According to r2SCAN+rVV10, CsAgHfBr₆ [P-31c] has an E_above_hull of 74 meV atom⁻¹, a cohesive energy per atom of 3.59 eV atom⁻¹, a density of 4.31 g/cm³ and a DFT+SOC formation energy of -1.417 eV atom⁻¹.
At the DD-RSH-CAM level, Si on the Ga site (Si_Ga) in Ga₃AlN₄ [Cm] (site 2a at 0 0 0) (remark: further charges may be stable) shows a (+/0) CTL above the VBM of 4.23 eV and a donor ionization energy (+/0) of 0.04 eV.
At the r2SCAN meta-GGA level, a (110)-oriented Li₂PdGa surface [F-43m] shows a surface energy per unit area of 1.0 J/m2.
According to r2SCAN+rVV10 shifted to the HSE06 gap, RbTlSnCl₄ [I4mm] has a refractive index at 589 nm (E ⊥ c) of 2.54 and a refractive index n in the crystallographic c direction at λ = 589 nm of 2.07.
According to r2SCAN meta-GGA, ZrPd2Au2 [C2/m] has a (ρλ)_max (worst transport axis) of 20.6 ×10⁻¹⁶ Ω m².
At the r2SCAN+rVV10 level, MgS(100) (Fm-3m) with a GaN(10-10) (P6₃mc) overlayer shows an interface separation energy of 0.970 J/m2, a minimum distance across the interface d_min of 2.13 Å and an interface dipole potential step ΔV of 0.490 eV.
According to r2SCAN meta-GGA, V₃Ru₃Pt₂ [Pmmm] has a formation energy from the elements of -0.4 eV atom⁻¹.
At the r2SCAN meta-GGA level, Ag₂Cr₃NbS₈ [P222₁] shows a net magnetic moment μ of 0.0 μB per atom.
According to WC, ZrHfCN [I-4m2] has an electronic density of states near the Fermi level (within about 0.2 eV) of 0.230 states/eV per atom.
At the r2SCAN+SOC level, electrons in Ta2Ni3S8 [Pbam] (remark: The undoped crystal's own electrons and holes change the coefficient by 10 μV/K or more up to 10¹⁸ per cm³ at 600 K and up to 10¹⁹ at 900 K, and the second set's often at heavier doping and lower temperature too. Those values hang on the gap, and on giving electrons and holes the same relaxation time. r2SCAN usually makes a gap too narrow) shows a Seebeck coefficient α for a doping density of 1e+18/cm³ at 900 K of -347 μV K⁻¹, a Seebeck coefficient α for a doping density of 1e+19/cm³ at 900 K of -413 μV K⁻¹, a Seebeck coefficient α for a doping density of 1e+20/cm³ at 900 K of -323 μV K⁻¹ and a Seebeck coefficient α for a doping density of 1e+21/cm³ at 900 K of -133 μV K⁻¹.
According to r2SCAN meta-GGA, YZn8Co15S32 [R-3m] has a density of 4.64 g/cm³, an energy relative to competing phases of 37 meV atom⁻¹ and a cohesive energy per atom of 3.94 eV atom⁻¹.
At the r2SCAN+rVV10 level, C11H15N3O5 [P21] shows an E_above_hull of 264 meV atom⁻¹, a cohesive energy per atom of 4.67 eV atom⁻¹ and a density of 1.45 g/cm³.
According to r2SCAN meta-GGA, NbRhPtZn [I-4m2] has a bulk modulus of 229 GPa.
According to r2SCAN meta-GGA, YCu₂Al₅ [Immm] has a cell volume per atom of 17 Å3/atom.
According to r2SCAN meta-GGA, PdPt₅Cu₄ [P4/mmm] has a magnetic moment at the Pd site of 0.11 μB.
At the HSE06@PBE level, LaLuO3 [P3m1] (at 3 GPa) shows a calculated minimum direct energy gap of 6.433 eV. Experiment gives LaLuO3 (perovskite, Pnma) at ambient pressure an optical gap of 5.6 eV.